Simulation summary

Formula & Space group & Method & Real relative permittivity (n² − k²) at 633 nm & Optical dielectric constant (imaginary part, 633 nm) \\
\hline
HfZrCS & P6$_3$mc & r²SCAN & -1.4 & 10 \\
YAg$_6$Al$_6$ & Immm & r²SCAN & -3.3 & 26 \\
Ba2Cu4Zn5 & C2/m & r²SCAN & -12 & 14 \\
MgPd5Pt2 & Pbam & r²SCAN & -15 & 21 \\
FeCo$_3$Al$_2$ & P4/mmm & r²SCAN & 4.9 & 23 \\
Cu$_3$Ag$_2$Al$_8$ & Cmmm & r²SCAN & 13 & 23 \\
Ca$_2$Ru$_2$B$_2$C & C2/m & r²SCAN & 5.2 & 9.2 \\
Sr5Al5Sn & P-6m2 & r²SCAN & 2.0 & 22 \\
Pd7ZnSb2 & I4/mmm & r²SCAN & -7.7 & 19 \\
CaMnIn$_5$ & P4/mmm & r²SCAN & -13 & 26 \\
Sc$_5$SbTe$_4$ & Immm & r²SCAN+rVV10 & 3.3 & 5.3 \\
YbPdSn$_2$ & Cmcm & r²SCAN & 0.09 & 18 \\
IrCu$_3$ & R-3m & r²SCAN & -13 & 22 \\